DFT results

BEEF-vdW predicts that AlGaBeSe$_4$ [I$\bar{4}$] has a unit-cell volume of 325.3 Å³ and a number of formula units Z of 2. DFT (LDA) gives Ti$_2$Sc$_6$O$_{13}$ [Amm2] a volume of the conventional unit cell (42 atoms) of 517.0 Å³ and a volume per atom of 12.31 Å³. DFT-PBE predicts that Sn$_2$RbKI$_6$ [P4/mmm] has a conventional cell volume (10 atoms) of 493.1 Å³. DFT (LDA) gives A15 Mo3Si [Pm-3n] a unit cell volume of 113.9 Å³ and a number of atoms in the cell of 8. WC gives O3-RhNaO$_2$ a volume of the unit cell (hexagonal axes) of 130.3 Å³ and a number of atoms in the cell of 12. DFT (r2SCAN) predicts that WMgHoLiN$_4$ [Pna2$_1$] has a unit cell volume of 433.9 Å³ and a number of formula units Z of 4. SevenNet-0 (machine-learned potential) predicts that Cu$_3$Ti$_2$ [P4/nmm] has a unit cell volume (Z = 2) of 138.2 Å³. DFT-PBE gives ordered LiBr$_{0.5}$Cl$_{0.5}$ [P$\bar{4}$m2] a unit cell volume of 92.76 Å³, a number of atoms in the cell of 4 and a volume per atom of 23.19 Å³. DFT (r2SCAN) gives GaAgPtPd [P4mm] a unit-cell volume (4 atoms) of 61.16 Å³. PBE+U predicts that BaCaTi2O6 [I-42m] has a volume of the unit cell of 250.3 Å³ and a number of formula units Z of 2. DFT (r2SCAN) predicts that Co$_2$Ru$_3$Cr [Amm2] has a unit cell volume (Z = 2) of 145.0 Å³. PET-OMat-S (machine-learned potential) gives In$_2$Sc$_3$GdN$_6$ [P3m1] a cell volume of 151.9 Å³ and a number of atoms in the cell of 12.